Compound, Case, Functional, a [Å], c-axis length [Å], Average of the 4 shortest interatomic distances from the doping site [Å], ΔV/V (per-atom volumes) [%]
8H-CSi, "Pd substituting for Si (Pd_Si) (site 1 of 4), doped with 3.12% palladium", r²SCAN, 3.085, 20.23, 2.067, 0.947